Simulation summary

r2SCAN+rVV10 predicts that P41212 Ti5Si4(001) on F-43m BAs(100) (remark: this method failed a lab check: work of separation) has a W$_{sep}$ of 3.49 J m-2.
r2SCAN+rVV10 predicts that BaAg$_{2}$(011) on an Y$_{2}$SiO$_{5}$(10$\bar{1}$) substrate (remark: this method failed a lab check: work of separation) has a W$_{sep}$ of 0.80 J m-2.
r2SCAN+rVV10 predicts that InGaN$_{2}$(100) [wurtzite (11-20)] on an AgAuF$_{4}$(100) substrate has a W$_{sep}$ of 2.33 J m-2, a shortest interatomic distance across the interface of 1.82 Å and an interfacial dipole energy of -1.13 eV.
r2SCAN+rVV10 predicts that SiSe$_{2}$(010) on a RbSmO$_{2}$(10$\bar{1}$4) substrate, fit 3 has a W$_{sep}$ of 0.249 J m-2, a shortest interatomic distance across the interface of 2.93 Å and an interfacial dipole energy of 0.476 eV.
r2SCAN+rVV10 gives In(001) on a SrSn(111) substrate, fit 4 a W$_{sep}$ of 0.995 J m-2, a shortest interatomic distance across the interface of 2.99 Å and a work function difference (In minus SrSn) of 0.567 eV.
r2SCAN+rVV10 gives CdZnTe$_{2}$(100) [zincblende (110)] on a GeSe(001) substrate a W$_{sep}$ of 0.269 J m-2, a shortest interatomic distance across the interface of 2.66 Å and an interfacial dipole energy of 0.0477 eV.
r2SCAN+rVV10 predicts that BaF$_{2}$(111) on a SnSb$_{2}$Te$_{4}$(0001) substrate, fit 2 has a W$_{sep}$ of 0.220 J m-2, a shortest interatomic distance across the interface of 3.11 Å and an interfacial dipole energy of 0.0605 eV.
r2SCAN+rVV10 predicts that CaSc$_{2}$O$_{4}$(001) on a BP(110) substrate has a W$_{sep}$ of 1.52 J m-2, a shortest interatomic distance across the interface of 1.48 Å and an interfacial dipole energy of -2.96 eV.
r2SCAN+rVV10 predicts that CuAl(001) on an AlInP$_{2}$(100) [zincblende (110)] substrate (remark: this method failed a lab check: work of separation) has a W$_{sep}$ of 1.92 J m-2.
r2SCAN+rVV10 predicts that YOF(0001) on a CuCl(111)A substrate has a W$_{sep}$ of 0.46 J m-2, a shortest interatomic distance across the interface of 2.32 Å and an interfacial dipole energy of -0.39 eV.
r2SCAN+rVV10 gives Pmmn Cu3Al(100) on P63/mmc Ru(10-10), fit 3 a W$_{sep}$ of 4.65 J m-2, a shortest interatomic distance across the interface of 2.53 Å and a work function difference (Cu$_{3}$Al minus Ru) of 0.0346 eV.
r2SCAN+rVV10 predicts that Ba$_{2}$SnO$_{4}$(001) on an AlP(110) substrate has a W$_{sep}$ of 0.644 J m-2, a shortest interatomic distance across the interface of 1.70 Å and an interfacial dipole energy of -2.26 eV.
r2SCAN+rVV10 predicts that Na$_{2}$Se(110) on an AgSbF$_{6}$(110) substrate has a W$_{sep}$ of 1.04 J m-2, a shortest interatomic distance across the interface of 2.31 Å and an interfacial dipole energy of -1.67 eV.
r2SCAN+rVV10 gives Bi$_{2}$Se$_{3}$(0001) on a K$_{3}$P(0001) substrate a W$_{sep}$ of 0.649 J m-2 and a shortest interatomic distance across the interface of 3.22 Å.
r2SCAN+rVV10 gives Fm-3m ZrN(100) on Fm-3m YP(100) a W$_{sep}$ of 1.28 J m-2, a shortest interatomic distance across the interface of 2.75 Å and a work function difference (ZrN minus YP) of -1.93 eV.
r2SCAN+rVV10 predicts that TiSi$_{2}$(021) (Cmcm) on a SrCaGe(100) substrate (remark: this method failed a lab check: work of separation) has a W$_{sep}$ of 1.21 J m-2.
r2SCAN+rVV10 predicts that ZrB$_{2}$(0001) on a HfIr$_{3}$(111) substrate has a W$_{sep}$ of 5.88 J m-2, a shortest interatomic distance across the interface of 2.22 Å and a work function difference (ZrB$_{2}$ minus HfIr$_{3}$) of 1.23 eV.
r2SCAN+rVV10 predicts that NdPt$_{2}$(111) on a Ta$_{2}$O$_{5}$(100) substrate (remark: this method failed a lab check: work of separation) has a W$_{sep}$ of 2.32 J m-2.
r2SCAN+rVV10 predicts that Ir(111) on SiO2(0001) (quartz structure) (remark: this method failed a lab check: a work of adhesion's change between two substrates) has a W$_{sep}$ of 0.37 J m-2, a min(W$_{sep}$, 2γ_metal) of 0.37 J m-2 and an equilibrium contact angle of 151 degrees.
r2SCAN+rVV10 gives RuO$_{2}$(100) on a HfC(100) substrate a W$_{sep}$ of 1.86 J m-2, a shortest interatomic distance across the interface of 1.46 Å and a work function difference (RuO$_{2}$ minus HfC) of 1.53 eV.
r2SCAN+rVV10 gives Nb$_{5}$N$_{6}$(0001) on a Mg$_{3}$Sb$_{2}$(0001) substrate (remark: this method failed a lab check: work of separation) a W$_{sep}$ of 1.99 J m-2.
r2SCAN+rVV10 predicts that CaO(100) on a BaBr$_{2}$(100) substrate has a W$_{sep}$ of 0.260 J m-2, a shortest interatomic distance across the interface of 3.09 Å and an interfacial dipole energy of 0.0743 eV.
r2SCAN+rVV10 gives MoN(10$\bar{1}$0) on a MgO(100) substrate (remark: this method failed a lab check: work of separation) a W$_{sep}$ of 1.77 J m-2.
r2SCAN+rVV10 predicts that Bi(0001) on a BeTe(110) substrate (remark: this method failed a lab check: work of separation) has a W$_{sep}$ of 0.27 J m-2.
r2SCAN+rVV10 gives SrF$_{2}$(110) on a CuCrO$_{2}$(01$\bar{1}$2) substrate a W$_{sep}$ of 0.706 J m-2, a shortest interatomic distance across the interface of 2.07 Å and an interfacial dipole energy of -1.30 eV.
r2SCAN+rVV10 gives Na(110) on YOF(0001) (rhombohedral oxyfluoride structure) (remark: this method failed a lab check: a work of adhesion's change between two substrates) a W$_{sep}$ of 0.320 J m-2, a min(W$_{sep}$, 2γ_metal) of 0.316 J m-2 and an equilibrium contact angle of 78.3 degrees.
r2SCAN+rVV10 gives BeAl$_{2}$O$_{4}$(010) on a Ge(100) substrate a W$_{sep}$ of 0.773 J m-2, a shortest interatomic distance across the interface of 1.90 Å and an interfacial dipole energy of -0.428 eV.
r2SCAN+rVV10 predicts that Ba$_{2}$ZnSb$_{2}$(010) on a CdAs$_{2}$O$_{6}$(10$\bar{1}$0) substrate has a W$_{sep}$ of 1.04 J m-2, a shortest interatomic distance across the interface of 2.65 Å and an interfacial dipole energy of -3.02 eV.
r2SCAN+rVV10 predicts that TiSb$_{2}$(110) on a NbGa$_{3}$(112) substrate has a W$_{sep}$ of 2.20 J m-2, a shortest interatomic distance across the interface of 2.71 Å and a work function difference (TiSb$_{2}$ minus NbGa$_{3}$) of 0.275 eV.
r2SCAN+rVV10 predicts that NbTe$_{4}$(100) on an ErAuSn(110) substrate (remark: this method failed a lab check: work of separation) has a W$_{sep}$ of 1.28 J m-2.
r2SCAN+rVV10 predicts that Fm-3m TiN(100) on Pm-3m Ti3InN(100) has a W$_{sep}$ of 4.24 J m-2, a shortest interatomic distance across the interface of 2.05 Å and a work function difference (TiN minus Ti$_{3}$InN) of -0.892 eV.
r2SCAN+rVV10 predicts that P-6m2 LiPd(10-10) on Fm-3m NbN(100) has a W$_{sep}$ of 2.08 J m-2, a shortest interatomic distance across the interface of 2.10 Å and a work function difference (LiPd minus NbN) of 1.45 eV.